Task: estimate the MACE-MPA-0 (machine-learned potential) result for Au$_2$Cu$_3$NiIn$_2$ (Amm2).
Answer: unit-cell volume (16 atoms) 254.3 Å³ and volume per atom 15.89 Å³

Q: What does r2SCAN+U give for CuFeRh$_2$O$_5$ (P$\bar{6}$m2)?
A: The unit-cell volume is 102.0 Å³ and the number of formula units Z is 1.

Task: estimate the DFT-PBEsol result for Bi2RuFeO6 (Pmm2) (remark: doubtful).
Answer: unit-cell volume 130.5 Å³ and number of atoms in the cell 10

Task: estimate the BLYP result for Bi12GeO20 (I23).
Answer: unit-cell volume (Z = 2) 1174 Å³

Task: estimate the MACE-MPA-0 (machine-learned potential) result for beta-quartz germania (P6$_2$22).
Answer: unit-cell volume (Z = 3) 150.9 Å³

Task: estimate the PET-MAD-S 1.6 (machine-learned potential) result for Mg$_3$Zn$_5$CdSe$_9$ (P31m).
Answer: unit-cell volume 441.5 Å³, number of atoms in the cell 18 and volume per atom 24.53 Å³

Q: What does r2SCAN+U give for Cu4VO4 (P21/c)?
A: The unit-cell volume (Z = 4) is 412.9 Å³.

Task: estimate the DFT-r2SCAN result for NaCl-type indium monotelluride.
Answer: unit-cell volume 241.8 Å³ and number of formula units Z 4

Task: estimate the DFT-r2SCAN result for LaRhIr2B (P4/mmm).
Answer: unit-cell volume 78.40 Å³ and number of formula units Z 1

Q: What does r2SCAN+U give for PbIn2UBr8 (P-1)?
A: The unit-cell volume is 466.9 Å³, the number of formula units Z is 1 and the volume per atom is 38.91 Å³.

Task: estimate the PET-OMat-S (machine-learned potential) result for PbCaTi2O6 (P4/mmm).
Answer: unit-cell volume (Z = 1) 121.3 Å³

Q: What does PBE+D3(BJ) give for Ce2TeI2 (R-3m)?
A: The unit-cell volume (hexagonal axes) is 534.1 Å³ and the number of formula units Z is 3.

Task: estimate the r2SCAN+U+rVV10 result for cobalt tellurite (R$\bar{3}$).
Answer: unit-cell volume (hexagonal axes, 30 atoms) 437.7 Å³

Task: estimate the r2SCAN+U result for Ba$_2$CuMoO$_6$ (Cmc2$_1$).
Answer: unit-cell volume 558.8 Å³, number of formula units Z 4 and volume per atom 13.97 Å³

Task: estimate the DFT-r2SCAN result for SbAsSe$_3$ (P2$_1$/c).
Answer: unit-cell volume 596.4 Å³ and number of atoms in the cell 20

Q: What does DFT-HSE06 give for MoRu$_3$ (P6$_3$/mmc)?
A: The unit-cell volume (Z = 2) is 109.5 Å³ and the volume per atom is 13.69 Å³.